Calculated properties

Crystal, Symmetry, Method, Result
BaPdGe3, I4mm, r²SCAN, unit cell volume 218.1 Å³; number of formula units Z 2; volume per atom 21.81 Å³
KMnOF2, I4/mcm, r²SCAN, unit cell volume 255.8 Å³; number of atoms in the cell 20
CsCl-type RhGa, -, r²SCAN, conventional cell volume 27.18 Å³; number of formula units Z 1
In2GaPAs2, I-4m2, PBE, volume of the conventional unit cell (Z = 2) 321.1 Å³; volume per atom 26.76 Å³
In2AlBAs4, Amm2, r²SCAN+rVV10, cell volume (16 atoms) 364.2 Å³; volume per atom 22.76 Å³
Ca3NiTiO6, R-3c, CHGNet 0.3.0 (machine-learned potential), unit cell volume (hexagonal axes) 808.0 Å³; number of formula units Z 6
BaZn4GeSi2, P4/mmm, PET-OMat-S (machine-learned potential), conventional cell volume (8 atoms) 159.8 Å³
Y2ScRhGa3Si2, Amm2, r²SCAN, volume of the conventional unit cell 329.4 Å³; number of atoms in the cell 18
ZrTa7Si8, Amm2, PET-OMat-S (machine-learned potential), unit cell volume 523.4 Å³; number of atoms in the cell 32
Ba2SnP2, Immm, PBEsol, unit cell volume (10 atoms) 275.3 Å³; volume per atom 27.53 Å³
HP3-SiS2, -, PET-OMat-S (machine-learned potential), unit cell volume (Z = 4) 279.3 Å³
bcc Se, Im-3m, PBE, volume of the unit cell (2 atoms) 40.64 Å³
Sc4FeCoSi2Ge2, Cm, vdW-DF3-opt2, volume of the unit cell 324.5 Å³; number of formula units Z 2; volume per atom 16.23 Å³
PdPt3SiGe3, Pm, PBEsol, conventional cell volume 126.3 Å³; number of formula units Z 1
SnGeSb2Te5, R3m, r²SCAN+rVV10, "volume of the unit cell (hexagonal axes, 27 atoms) 855.5 Å³; volume per atom 31.69 Å³"
Ba2Mn2FeCoP4, C222, HSEsol+SOC, cell volume V (20 atoms) 343.0 Å³